CoCu (space group P4/nmm); optB88-vdW (remark: another spin order may be lower); magnetic moment 1.52 μB per formula unit
tetragonal LiCoNbO4 (lithium cobalt niobium oxide) (space group P4322); optB88-vdW (remark: another spin order may be lower); net moment per formula unit 3.00 μB
hexagonal NbMnGe (niobium manganese germanide) (space group P-62m); vdW-DF-cx (remark: other calculations of this phase find no net moment); total spin moment per formula unit 0.72 μB
monoclinic CrKP2S3Se4 (space group C2); r²SCAN+rVV10; M_tot 0.00 μB per formula unit
orthorhombic WMn2B4 (tungsten manganese boride) (space group Immm); DFT-PBE; total spin moment 3.46 μB per formula unit
triclinic Cu8TiSn3S12 (copper titanium tin sulfide) (space group P1); DFT-HSE06; magnetic moment per formula unit 0.00 μB
Nb3Mn2Fe (space group P4/mmm); DFT-r2SCAN; magnetic moment 1.10 μB/formula unit
tetragonal Sr2ZrRuO6 (strontium zirconium ruthenium oxide) (space group P4/mmm); DFT-PBEsol (remark: another spin order may be lower); total spin moment 1.97 μB per formula unit
tetragonal intermetallic FeCo2Pt (space group P4mm); DFT-PBEsol (remark: another spin order may be lower); net moment per formula unit 6.35 μB
orthorhombic intermetallic CoAgCu3 (space group Imm2); DFT-PBE (remark: another spin order may be lower); total spin moment 1.73 μB per formula unit
tetragonal Na2BaO (sodium barium oxide) (space group P4/nmm); DFT-r2SCAN; magnetic moment 0.00 μB/formula unit
triclinic LiMg3O16SiTi7 (space group P1); r²SCAN+U; total magnetic moment per formula unit 0.00 μB
AlNi3Pt4 (space group I4/mmm); HSEsol; M_tot 4.21 μB per formula unit
tetragonal CsPrBr4 (cesium praseodymium bromide) (space group P4/nbm); r²SCAN+rVV10 (remark: 4f moments left out); total spin moment 0.00 μB per formula unit
triclinic LaMg2GaO5 (lanthanum magnesium gallium oxide) (space group P-1); DFT-r2SCAN; total magnetic moment per formula unit 0.00 μB
monoclinic Mg2O5Te (space group C2/c); DFT-r2SCAN; total magnetic moment 0.00 μB per formula unit
monoclinic TaVSe5 (tantalum vanadium selenide) (space group Pm); DFT-PBEsol (remark: another spin order may be lower); magnetic moment 0.73 μB per formula unit
tetragonal Ba3Cr2O5Sc2Si2 (space group I4/mmm); SCAN (remark: the magnetic order is undecided); magnetic moment 6.00 μB/formula unit
triclinic BeInVF6 (beryllium indium vanadium fluoride) (space group P1); r²SCAN+U+rVV10; total spin moment per formula unit 2.00 μB
tetragonal Mg8ScZr7N16 (magnesium scandium zirconium nitride) (space group P-42m); DFT-r2SCAN; total magnetic moment per formula unit 0.00 μB
monoclinic BaI9 (barium iodide) (space group Cm); DFT-PBE; net magnetic moment 0.00 μB/formula unit
orthorhombic intermetallic FeNi5 (space group Cmmm); DFT-r2SCAN; magnetic moment 6.47 μB per formula unit
tetragonal KCaSb (potassium calcium antimonide) (space group P4/nmm); r²SCAN+rVV10; total spin moment 0.00 μB/formula unit
rhombohedral CaNi2O6Te (space group R3); r²SCAN+U; magnetic moment 0.00 μB/formula unit